{"formula": "InSeCl", "sg": "R3m", "xc": "HSE06+D3", "net moment [μB/formula unit]": 0.00}
{"formula": "rhombohedral B4F3H3N4", "sg": "R3", "xc": "r2SCAN+rVV10", "magnetic moment per formula unit [μB]": 0.00}
{"formula": "cubic Ga2O7Th2", "sg": "Fd-3m", "xc": "DFT (r2SCAN)", "total spin moment [μB/formula unit]": 0.00}
{"formula": "tetragonal CrMoN2", "sg": "P4/mmm", "xc": "DFT-PBEsol", "remark": "another spin order may be lower", "total magnetic moment [μB per formula unit]": 1.86}